Within r2SCAN+rVV10, the Pt(111) (Fm3̄m)/Ni₂In₃(0001) (P3̄m1) interface, lattice match 2 is found to have a W_sep of 3.32 J/m^2, a shortest distance across the interface of 2.55 Å and a work function of Pt minus that of Ni₂In₃ of 1.33 eV.
Within HSE06 + spin-orbit coupling, mobile holes (h⁺) in rosiaite-type CaSb₂O₆ (remark: The holes are so heavy that they may hop rather than move in bands, which the calculation assumes) is found to have a maximum power factor per unit relaxation time (PF/τ) at 300 K of 18 ×10¹⁰ W/(m K² s), a maximum power factor per unit relaxation time (PF/τ) at 600 K of 27 ×10¹⁰ W/(m K² s) and a maximum power factor per unit relaxation time (PF/τ) at 900 K of 29 ×10¹⁰ W/(m K² s).
Within r2SCAN meta-GGA, Ca₃CoGa₃ (space group C2/m) is found to have a g(EF) of 0.50 per eV per atom.
MgSn₂Bi₂ (space group Cmc2₁) (in the MgSn₂Sb₂ lattice) was studied in GGA-PBEsol (remark: without LO-TO splitting), where its top zone-centre optical mode equals 186 cm^-1.
Cu₂BeSiTe₄ (space group I4̄2m) was studied in HSE06 with spin-orbit coupling, where its calculated band gap equals 0.60 eV.
Within r2SCAN+U, MnSbO₄ (space group Cmmm) is found to have an electron density-of-states effective mass of 15 m_0, an effective density of states in the conduction band at 300 K of 1.4e+21 per cm³, a ΔE to next CB (same spin) of 1.28 eV, a valence-band hole effective mass of 3.7 m_0, a density of states effective mass of holes of 7.1 m_0 and an effective density of states in the valence band at 300 K of 4.8e+20 per cm³.
Within GGA-PBEsol, ZrTa2C (space group Cmmm) is found to have a mean atomic volume of 15.9 Å^3/atom.
Within r2SCAN+rVV10, InSb₂S₄F (space group C2/m) is found to have a distance to the convex hull of 52 meV per atom, an atomisation energy per atom of 3.47 eV per atom, a D_calc of 4.61 g/cm^3 and a heat of formation with spin-orbit effects included of -0.779 eV per atom.
Within r2SCAN meta-GGA, inverse Heusler Fe₂CoAl is found to have a calculated band gap of 0.00 eV.
ZrVW (space group Imma) (under uniaxial strain of +2.4% in the [001] direction) was studied in DFT-LDA, where its density of states N(E) averaged over approximately EF ± 0.2 eV equals 1.212 states/eV per atom.
NpNi₂Si₂ (space group I4/mmm) was studied in r2SCAN meta-GGA, where its electron occupation of the 3p subshell per silicon atom equals 2.9 and its occupied Si 3p band centre relative to EF equals -3.51 eV.
C₁₃H₁₄O₃S₂ (space group P2₁) was studied in r2SCAN+rVV10, where its bulk modulus equals 10 GPa.